crystal	space group	theory	result	measured
MoFeO4	P21/c	r2SCAN+U	hull distance 34 meV per atom; calculated density 4.42 g/cc	MoFeO4 (β (MnMoO4 type, monoclinic), C2/m): density = 4.368 g/cm³ (X-ray density)
monoclinic Br1 Cu1 Ga2 Se3	Cm	r2SCAN+rVV10	hull distance 25 meV per atom; E<sub>coh</sub> per atom 3.48 eV atom⁻¹; calculated density 5.13 g/cc	-
C12H13Cl3O	P21	r2SCAN+rVV10	hull distance 159 meV per atom; E<sub>coh</sub> per atom 4.66 eV atom⁻¹; calculated density 1.52 g/cc	-
trigonal Al1 S3 Si1	P-31m	r2SCAN+rVV10	hull distance 47 meV per atom; E<sub>coh</sub> per atom 4.48 eV atom⁻¹; calculated density 2.56 g/cc	-